Computed values

PET-MAD-S 1.6 (machine-learned potential) predicts that Sc4PAsBi2 (Imma) (C2/m order with 46% unlike pairs) has an energy difference ΔE with respect to the P2/m arrangement having 46% dissimilar-atom pairs of 7.754 meV atom⁻¹.